| Formula | Space group | System | Theory | Remark | Result |
|---|---|---|---|---|---|
| PtSe | P4$_{2}$/mmc, tetragonal | free holes | r2SCAN + spin-orbit coupling | The undoped crystal's own electrons and holes change the coefficient by 10 μV/K or more up to 10¹⁸ per cm³ at 300 K, up to 10¹⁹ at 600 K and up to 10²⁰ at 900 K, and the second set's often at heavier doping and lower temperature too. Those values hang on the gap, and on giving electrons and holes the same relaxation time. r2SCAN usually makes a gap too narrow. HSE06 gives these bands a gap of 1.07 eV | thermoelectric power at 600 K and a carrier density of 1e+18 cm⁻³ 78 μV/K; thermoelectric power at 600 K and a carrier density of 1e+19 cm⁻³ 242 μV/K; thermoelectric power at 600 K and a carrier density of 1e+20 cm⁻³ 337 μV/K; thermoelectric power at 600 K and a carrier density of 1e+21 cm⁻³ 163 μV/K |
| CaGaLaO$_{4}$ | Pnma, orthorhombic | conduction electrons | r2SCAN + spin-orbit coupling | - | thermoelectric power at 600 K and a carrier density of 1e+18 cm⁻³ -491 μV/K; thermoelectric power at 600 K and a carrier density of 1e+19 cm⁻³ -296 μV/K; thermoelectric power at 600 K and a carrier density of 1e+20 cm⁻³ -124 μV/K |
| F$_{4}$GaH$_{7}$N$_{2}$ | C2/m, monoclinic | free holes | HSE06 + spin-orbit coupling | - | thermoelectric power at 600 K and a carrier density of 1e+18 cm⁻³ 786 μV/K; thermoelectric power at 600 K and a carrier density of 1e+19 cm⁻³ 588 μV/K; thermoelectric power at 600 K and a carrier density of 1e+20 cm⁻³ 389 μV/K; thermoelectric power at 600 K and a carrier density of 1e+21 cm⁻³ 185 μV/K |
| CaO$_{3}$Sn$_{2}$ | Pnma, orthorhombic | conduction electrons | HSE06 + spin-orbit coupling | - | thermoelectric power at 600 K and a carrier density of 1e+18 cm⁻³ -512 μV/K; thermoelectric power at 600 K and a carrier density of 1e+19 cm⁻³ -315 μV/K; thermoelectric power at 600 K and a carrier density of 1e+20 cm⁻³ -134 μV/K |
| N$_{2}$NaTa | R$\bar{3}$m, rhombohedral | conduction electrons | r2SCAN + spin-orbit coupling | - | thermoelectric power at 600 K and a carrier density of 1e+18 cm⁻³ -663 μV/K; thermoelectric power at 600 K and a carrier density of 1e+19 cm⁻³ -465 μV/K; thermoelectric power at 600 K and a carrier density of 1e+20 cm⁻³ -272 μV/K; thermoelectric power at 600 K and a carrier density of 1e+21 cm⁻³ -112 μV/K |
| CdCu$_{2}$S$_{4}$Si | I$\bar{4}$2m, tetragonal | free holes | r2SCAN + spin-orbit coupling | - | thermoelectric power at 600 K and a carrier density of 1e+18 cm⁻³ 759 μV/K; thermoelectric power at 600 K and a carrier density of 1e+19 cm⁻³ 562 μV/K; thermoelectric power at 600 K and a carrier density of 1e+20 cm⁻³ 367 μV/K; thermoelectric power at 600 K and a carrier density of 1e+21 cm⁻³ 194 μV/K |
| Ba$_{3}$Sn$_{2}$Sr | Ibam, orthorhombic | free holes | HSE06 + spin-orbit coupling | - | thermoelectric power at 600 K and a carrier density of 1e+18 cm⁻³ 108 μV/K; thermoelectric power at 600 K and a carrier density of 1e+19 cm⁻³ 264 μV/K; thermoelectric power at 600 K and a carrier density of 1e+20 cm⁻³ 142 μV/K; thermoelectric power at 600 K and a carrier density of 1e+21 cm⁻³ 46 μV/K |
| AsCu$_{3}$O$_{4}$ | P$\bar{4}$3m, cubic | free holes | r2SCAN + spin-orbit coupling | The undoped crystal's own electrons and holes change the coefficient by 10 μV/K or more up to 10²¹ per cm³ at 300 K, up to 10²¹ at 600 K and up to 10²¹ at 900 K, and the second set's often at heavier doping and lower temperature too. Those values, of which some even have their sign reversed, hang on the overlap, and on giving electrons and holes the same relaxation time. r2SCAN can close a real gap. HSE06 gives these bands a gap of 0.36 eV | thermoelectric power at 600 K and a carrier density of 1e+18 cm⁻³ -7 μV/K; thermoelectric power at 600 K and a carrier density of 1e+19 cm⁻³ -7 μV/K; thermoelectric power at 600 K and a carrier density of 1e+20 cm⁻³ -6 μV/K; thermoelectric power at 600 K and a carrier density of 1e+21 cm⁻³ 1 μV/K |
| CuDyPb | P6$_{3}$mc, hexagonal | conduction electrons | HSE06 hybrid DFT | - | thermoelectric power at 600 K and a carrier density of 1e+18 cm⁻³ -20 μV/K; thermoelectric power at 600 K and a carrier density of 1e+19 cm⁻³ -20 μV/K; thermoelectric power at 600 K and a carrier density of 1e+20 cm⁻³ -20 μV/K; thermoelectric power at 600 K and a carrier density of 1e+21 cm⁻³ -22 μV/K |
| AgBS2 | I-42d | holes | r2SCAN + spin-orbit coupling | - | thermoelectric power at 600 K and a carrier density of 1e+18 cm⁻³ 767 μV/K; thermoelectric power at 600 K and a carrier density of 1e+19 cm⁻³ 569 μV/K; thermoelectric power at 600 K and a carrier density of 1e+20 cm⁻³ 372 μV/K; thermoelectric power at 600 K and a carrier density of 1e+21 cm⁻³ 189 μV/K |
| Sr4N2S | Cmcm | electrons | r2SCAN + spin-orbit coupling | The undoped crystal's own electrons and holes change the coefficient by 10 μV/K or more up to 10¹⁸ per cm³ at 900 K, and the second set's often at heavier doping and lower temperature too. Those values hang on the gap, and on giving electrons and holes the same relaxation time. r2SCAN usually makes a gap too narrow. HSE06 gives these bands a gap of 1.32 eV | thermoelectric power at 600 K and a carrier density of 1e+18 cm⁻³ -448 μV/K; thermoelectric power at 600 K and a carrier density of 1e+19 cm⁻³ -256 μV/K; thermoelectric power at 600 K and a carrier density of 1e+20 cm⁻³ -101 μV/K |
| CdCl2-type cadmium bromide | - | free holes | r2SCAN + spin-orbit coupling | - | thermoelectric power at 600 K and a carrier density of 1e+18 cm⁻³ 820 μV/K; thermoelectric power at 600 K and a carrier density of 1e+19 cm⁻³ 622 μV/K; thermoelectric power at 600 K and a carrier density of 1e+20 cm⁻³ 424 μV/K; thermoelectric power at 600 K and a carrier density of 1e+21 cm⁻³ 228 μV/K |
| X1-lanthanum oxyorthosilicate | - | free holes | r2SCAN + spin-orbit coupling | - | thermoelectric power at 600 K and a carrier density of 1e+18 cm⁻³ 703 μV/K; thermoelectric power at 600 K and a carrier density of 1e+19 cm⁻³ 505 μV/K; thermoelectric power at 600 K and a carrier density of 1e+20 cm⁻³ 309 μV/K; thermoelectric power at 600 K and a carrier density of 1e+21 cm⁻³ 128 μV/K |
| BeSe$_{4}$Zn$_{3}$ | I$\bar{4}$2m, tetragonal | free holes | r2SCAN + spin-orbit coupling | - | thermoelectric power at 600 K and a carrier density of 1e+18 cm⁻³ 609 μV/K; thermoelectric power at 600 K and a carrier density of 1e+19 cm⁻³ 412 μV/K; thermoelectric power at 600 K and a carrier density of 1e+20 cm⁻³ 225 μV/K; thermoelectric power at 600 K and a carrier density of 1e+21 cm⁻³ 92 μV/K |
| MgCdS2 | P3m1 | electrons | r2SCAN + spin-orbit coupling | - | thermoelectric power at 600 K and a carrier density of 1e+18 cm⁻³ -393 μV/K; thermoelectric power at 600 K and a carrier density of 1e+19 cm⁻³ -204 μV/K; thermoelectric power at 600 K and a carrier density of 1e+20 cm⁻³ -67 μV/K |
| MgO$_{6}$Sr$_{2}$Te | C2/m, monoclinic | free holes | r2SCAN + spin-orbit coupling | - | thermoelectric power at 600 K and a carrier density of 1e+18 cm⁻³ 796 μV/K; thermoelectric power at 600 K and a carrier density of 1e+19 cm⁻³ 598 μV/K; thermoelectric power at 600 K and a carrier density of 1e+20 cm⁻³ 400 μV/K; thermoelectric power at 600 K and a carrier density of 1e+21 cm⁻³ 207 μV/K |
| GeInLaS$_{4}$ | P2$_{1}$, monoclinic | conduction electrons | r2SCAN + spin-orbit coupling | - | thermoelectric power at 600 K and a carrier density of 1e+18 cm⁻³ -650 μV/K; thermoelectric power at 600 K and a carrier density of 1e+19 cm⁻³ -452 μV/K; thermoelectric power at 600 K and a carrier density of 1e+20 cm⁻³ -256 μV/K; thermoelectric power at 600 K and a carrier density of 1e+21 cm⁻³ -72 μV/K |
| AuBiYb | P6$_{3}$mc, hexagonal | free holes | r2SCAN + spin-orbit coupling | The undoped crystal's own electrons and holes change the coefficient by 10 μV/K or more up to 10²¹ per cm³ at 300 K, up to 10²¹ at 600 K and up to 10²¹ at 900 K, and the second set's often at heavier doping and lower temperature too. Those values, of which some even have their sign reversed, hang on the overlap, and on giving electrons and holes the same relaxation time. r2SCAN can close a real gap | thermoelectric power at 600 K and a carrier density of 1e+18 cm⁻³ -105 μV/K; thermoelectric power at 600 K and a carrier density of 1e+19 cm⁻³ -106 μV/K; thermoelectric power at 600 K and a carrier density of 1e+20 cm⁻³ -107 μV/K; thermoelectric power at 600 K and a carrier density of 1e+21 cm⁻³ -117 μV/K |
| SrZrV2O8 | C2/m | holes | HSE06 + spin-orbit coupling | - | thermoelectric power at 600 K and a carrier density of 1e+18 cm⁻³ 726 μV/K; thermoelectric power at 600 K and a carrier density of 1e+19 cm⁻³ 528 μV/K; thermoelectric power at 600 K and a carrier density of 1e+20 cm⁻³ 332 μV/K; thermoelectric power at 600 K and a carrier density of 1e+21 cm⁻³ 155 μV/K |
| H$_{8}$KN$_{3}$ | C222$_{1}$, orthorhombic | conduction electrons | HSE06 + spin-orbit coupling | - | thermoelectric power at 600 K and a carrier density of 1e+18 cm⁻³ -488 μV/K; thermoelectric power at 600 K and a carrier density of 1e+19 cm⁻³ -293 μV/K; thermoelectric power at 600 K and a carrier density of 1e+20 cm⁻³ -120 μV/K |
| Cu$_{3}$S$_{2}$Se$_{2}$Ta | Cmm2, orthorhombic | free holes | HSE06 + spin-orbit coupling | - | thermoelectric power at 600 K and a carrier density of 1e+18 cm⁻³ 628 μV/K; thermoelectric power at 600 K and a carrier density of 1e+19 cm⁻³ 432 μV/K; thermoelectric power at 600 K and a carrier density of 1e+20 cm⁻³ 256 μV/K; thermoelectric power at 600 K and a carrier density of 1e+21 cm⁻³ 118 μV/K |
| MgSnO3 | R3c | electrons | r2SCAN + spin-orbit coupling | - | thermoelectric power at 600 K and a carrier density of 1e+18 cm⁻³ -440 μV/K; thermoelectric power at 600 K and a carrier density of 1e+19 cm⁻³ -247 μV/K; thermoelectric power at 600 K and a carrier density of 1e+20 cm⁻³ -90 μV/K |
| Cd$_{2}$GeP$_{4}$ | Pnma, orthorhombic | conduction electrons | r2SCAN + spin-orbit coupling | The undoped crystal's own electrons and holes change the coefficient by 10 μV/K or more up to 10¹⁸ per cm³ at 900 K, and the second set's often at heavier doping and lower temperature too. Those values hang on the gap, and on giving electrons and holes the same relaxation time. r2SCAN usually makes a gap too narrow. HSE06 gives these bands a gap of 1.26 eV | thermoelectric power at 600 K and a carrier density of 1e+18 cm⁻³ -596 μV/K; thermoelectric power at 600 K and a carrier density of 1e+19 cm⁻³ -399 μV/K; thermoelectric power at 600 K and a carrier density of 1e+20 cm⁻³ -209 μV/K; thermoelectric power at 600 K and a carrier density of 1e+21 cm⁻³ -56 μV/K |
| Al$_{2}$As$_{4}$Ba$_{2}$Sr | C2/m, monoclinic | free holes | HSE06 + spin-orbit coupling | - | thermoelectric power at 600 K and a carrier density of 1e+18 cm⁻³ 610 μV/K; thermoelectric power at 600 K and a carrier density of 1e+19 cm⁻³ 416 μV/K; thermoelectric power at 600 K and a carrier density of 1e+20 cm⁻³ 226 μV/K; thermoelectric power at 600 K and a carrier density of 1e+21 cm⁻³ 71 μV/K |